Within r2SCAN, RhPt9Zn2 (P4/mmm) is found to have a density of states at the Fermi energy of 0.85 per eV per atom.

Within HSE06 + spin-orbit coupling, MgCaBaAsP (No. 36) is found to have a n_i(600 K) of 1.2e+14 cm⁻³ and a n_i(900 K) of 1.6e+16 cm⁻³.

Within r2SCAN+rVV10, GaSnBi (I4mm) is found to have a NN Ga–Sn separation of 3.00 angstrom and a NN Ga–Bi separation of 3.13 angstrom.

3R-WS2 (R3m) was studied in rev-vdW-DF2, where its magnetization M equals 0.00 μ_B/atom.

AlZrMg14 (No. 187) was studied in r2SCAN, where its mean Bader basin volume V_Bader of Mg equals 15.8 Å3, its mean Bader basin volume V_Bader of Zr equals 77.8 Å3 and its mean Bader basin volume V_Bader of Al equals 51.1 Å3.

beta-HfB2O5 was studied in SCAN, where its formation enthalpy equals -3.04 eV atom⁻¹.

FeBi2Ba3O9 (No. 164) was studied in r2SCAN+U, where its cell volume per atom equals 14.9 Å³ per atom.

Hole-type charge carriers in cadmium(II) chloride (CdCl2) (No. 166) was studied in HSE06 + spin-orbit coupling, where its Seebeck coefficient (1e+18 cm⁻³ doping, 300 K) equals 790 uV/K, its Seebeck coefficient (1e+19 cm⁻³ doping, 300 K) equals 591 uV/K, its Seebeck coefficient (1e+20 cm⁻³ doping, 300 K) equals 393 uV/K and its Seebeck coefficient (1e+21 cm⁻³ doping, 300 K) equals 198 uV/K.

Within r2SCAN, Ga6V2Hf3 (No. 59) is found to have a N(E_F) including spin-orbit coupling of 0.41 per eV per atom.

Within r2SCAN+U, Tb2CoS2O14Te2 (No. 2) (at 300 K) is found to have an isochoric heat capacity Cv of 2.15 MJ/(m³ K).

Be5Pd4Co3 (No. 123) was studied in r2SCAN (remark: the magnetic order is undecided), where its max. atomic moment equals 2.14 μ_B, its saturation magnetisation μ_0M_s equals 0.47 T, its abs((N_↑ − N_↓)/(N_↑ + N_↓)) at E_F equals 28 % and its energy of the lowest non-ferromagnetic order relative to the ferromagnetic state equals 0.0 meV per magnetic atom.

CuSe2Cl (P21/c) was studied in r2SCAN+rVV10 shifted to the HSE06 gap, where its static refractive index n(0) equals 2.78, its clamped-ion dielectric permittivity ε(∞) equals 7.73, its refractive index at a wavelength of 589 nm equals 3.63, its long-wavelength birefringence equals 0.532, its birefringence at a wavelength of 589 nm equals 1.346 and its energy at which direct absorption first reaches 1 per micrometre equals 1.73 eV.

InScS3 (No. 36) (at 300 K) was studied in r2SCAN+rVV10, where its median v_g of heat-carrying phonons along the κ_max direction equals 1.9 km/s and its median lifetime of phonons carrying heat along the best-conducting direction equals 15 ps.

SnPt7P2 (No. 139) was studied in r2SCAN, where its N(E_F) including spin-orbit coupling equals 0.30 per eV per atom.

Within r2SCAN+SOC, Hg2SnZn3S6 (No. 1) is found to have a calculated lowest direct bandgap of 1.471 eV.

Within MACE-MPA-0 (machine-learned potential), Ni5HfSc4 (No. 123) is found to have a formation enthalpy of -0.49 eV atom⁻¹.